First-principles data

formula	space group	method	share of the crystal's semilocal gap that the face keeps [%]
CdMgCu2Ag2Si2Te8	P1	derived from a search for surface states (r2SCAN+rVV10)	97